Computed values

formula & symmetry & method & surface energy of the easiest face's energetically favored termination at the upper limit of the B chemical potential [J/m^2] & work function of the most stable termination of the lowest-energy surface in the B-rich limit [eV] \\
\hline
hexagonal CaNbB$_4$ & P6/mmm, #191 & r2SCAN meta-GGA & 1.43 & 4.05 \\